Simulation summary

DFT-r2SCAN predicts that Zr4GeN2 [Cmcm] has a magnetic moment per formula unit of 0.00 μB.